Computed values

diffusion Monte Carlo on cohesion (with LDA's fixed nodes, against r2SCAN) gives ScBO₃ (Cmcm) a DMC correction to the cohesive energy of -0.07 eV atom⁻¹.